DFT results

| crystal | space group | system | theory | result |
|---|---|---|---|---|
| orthorhombic calcium metastannate | - | Ca 2p3/2 core level | HSE | BE relative to the VBM 342.40 eV |
| α-germanium(II) telluride | - | Te 3d5/2 core level | HSE | BE relative to the VBM 569.69 eV |
| Hf3 O10 Sr4 | I4/mmm, no. 139 | Sr 3d core level, reference: strontium, in space group 225 | r²SCAN | BE relative to the VBM 132.03 eV; ΔBE -2.17 eV; initial-state contribution to the binding energy shift -3.88 eV; final-state screening contribution to the chemical shift 1.70 eV |
| chalcopyrite AISe | I-42d, no. 122 | In 3d5/2 core level | HSE | BE relative to the VBM 441.55 eV |
| delafossite silver aluminium oxide | R-3m, no. 166 | Al 2p3/2 core level | HSE | BE relative to the VBM 71.76 eV |
| BaZr(BO3)2 | R-3 | Ba 3d core level, reference: barium, in space group 229 | r²SCAN | BE relative to the VBM 778.59 eV; ΔBE -1.91 eV; initial-state contribution to the binding energy shift -4.19 eV; final-state screening contribution to the chemical shift 2.29 eV |
| Cu3 O5 Sr2 | Cmmm, no. 65 | Cu 2p3/2 core level | HSE | BE relative to the VBM 929.75 eV |